With DFT-HSE06, we obtain for Pb3ZnS4 (P-43m) a volume of the unit cell of 250.1 Å³ and a number of atoms in the cell of 8.

With HSEsol, we obtain for the lead zinc beryllium selenide PbZn15Be16Se32 (I-4, tetragonal) a unit cell volume of 2519 Å³ and a number of formula units Z of 2.

Calculations on RuNiCu4 intermetallic (P4/mmm, tetragonal) with PET-OMat-S (machine-learned potential) yield a cell volume V (Z = 1) of 72.04 Å³.

With DFT-r2SCAN, we obtain for Mg2AgGa3 intermetallic (Cmcm, orthorhombic) a conventional cell volume (Z = 4) of 436.1 Å³.

With r2SCAN+rVV10, we obtain for Sr4Ru2CoNiSi4 (I-42m) a cell volume V of 568.1 Å³ and a number of formula units Z of 2.

Calculations on Ni2Be intermetallic (Pnma, orthorhombic) with DFT-r2SCAN yield a cell volume (12 atoms) of 112.0 Å³.

With SevenNet-l3i5 (machine-learned potential), we obtain for the tantalum vanadium carbide TaVC2 (P-6m2, hexagonal) a cell volume (Z = 1) of 42.10 Å³ and a volume per atom of 10.53 Å³.

Calculations on perovskite PrVO3 with r2SCAN+rVV10 yield a volume of the conventional unit cell (Z = 4) of 236.2 Å³.

Calculations on PbN3Cl (P2_1/m, monoclinic) with PET-OMAD-S (machine-learned potential) yield a unit cell volume of 167.3 Å³ and a number of formula units Z of 2.

Calculations on B2 YRh (Pm-3m, cubic) with BEEF-vdW yield a unit-cell volume of 41.00 Å³ and a number of atoms in the cell of 2.

Calculations on RuIr3 (I4/mmm) with PET-MAD-S 1.6 (machine-learned potential) yield a volume of the conventional unit cell (8 atoms) of 112.7 Å³ and a volume per atom of 14.09 Å³.

Calculations on the barium chromium phosphide Ba2CrP2 (Ibam, orthorhombic) with r2SCAN+rVV10 yield a unit-cell volume (20 atoms) of 563.6 Å³.

Calculations on MoTeSe (P3m1, trigonal) with r2SCAN+rVV10 yield a unit cell volume of 346.9 Å³ and a number of formula units Z of 5.

Calculations on LaPt4In6 intermetallic (I-42m, tetragonal) with DFT-r2SCAN yield a volume of the unit cell of 494.3 Å³ and a number of atoms in the cell of 22.

With DFT-PBEsol, we obtain for Co2Ir3Al4 (Pmmm) a unit cell volume (9 atoms) of 145.7 Å³.

Calculations on AlB6N7 (Fmm2, orthorhombic) with r2SCAN+D3(BJ) yield a unit cell volume of 524.8 Å³ and a number of atoms in the cell of 56.

With DFT-PBEsol, we obtain for the magnesium silver tin telluride MgAg2SnTe4 (P-42m, tetragonal) a unit-cell volume (8 atoms) of 261.1 Å³.

With DFT-PBEsol, we obtain for ThRhSbP (P4/nmm, tetragonal) a cell volume of 165.0 Å³, a number of atoms in the cell of 8 and a volume per atom of 20.63 Å³.

With DFT-PBEsol, we obtain for the lithium calcium rhenium oxide LiCa2ReO6 (Fm-3m, cubic) a conventional cell volume of 445.0 Å³ and a number of formula units Z of 4.

With SOGGA, we obtain for the rhodium platinum antimonide RhPt3Sb8 (R-3, rhombohedral) a cell volume V (hexagonal axes) of 789.9 Å³, a number of formula units Z of 3 and a volume per atom of 21.94 Å³.

Calculations on MgTaPt2 intermetallic (P4/mmm, tetragonal) with DFT-r2SCAN yield a cell volume of 63.32 Å³, a number of formula units Z of 1 and a volume per atom of 15.83 Å³.

Calculations on BaSrCa2Nb4O12 (I4mm) with SevenNet-l3i5 (machine-learned potential) yield a volume of the conventional unit cell of 550.6 Å³ and a number of formula units Z of 2.

Calculations on KLuP2S6 (P312, trigonal) with DFT-r2SCAN yield a unit-cell volume of 274.1 Å³ and a number of atoms in the cell of 10.

With DFT-PBEsol, we obtain for RuNi2Pt2Pd intermetallic (I4mm, tetragonal) a unit cell volume of 316.5 Å³ and a number of formula units Z of 4.

Calculations on the aluminum niobium telluride AlNbTe (P4/nmm, tetragonal) with DFT-r2SCAN yield a unit cell volume (6 atoms) of 119.9 Å³.

With DFT (LDA), we obtain for Al4PAs3 (R3m, rhombohedral) a unit-cell volume (hexagonal axes) of 529.1 Å³ and a number of formula units Z of 3.

Calculations on the cesium silver telluride CsAg5Te3 (P4_2/mnm, tetragonal) with SCAN yield a cell volume V (36 atoms) of 980.3 Å³.

Calculations on Au2IBr (I41md) with PBE+D3(BJ) yield a cell volume of 493.7 Å³, a number of formula units Z of 4 and a volume per atom of 30.86 Å³.

Calculations on stannite Cu2CdSnS4 (I-42m, tetragonal) with r2SCAN+rVV10 yield a cell volume V (16 atoms) of 334.6 Å³.

With SevenNet-0 (machine-learned potential), we obtain for Rb2TeCl3I3 (R3m, rhombohedral) a volume of the unit cell (hexagonal axes, 27 atoms) of 1122 Å³ and a volume per atom of 41.55 Å³.

With DFT-r2SCAN, we obtain for Hf3Zr3FeSn2 intermetallic (P-62m, hexagonal) a volume of the unit cell of 189.9 Å³, a number of formula units Z of 1 and a volume per atom of 21.10 Å³.

Calculations on W3Cr intermetallic (Cmmm, orthorhombic) with r2SCAN+rVV10 yield a unit cell volume (8 atoms) of 118.4 Å³.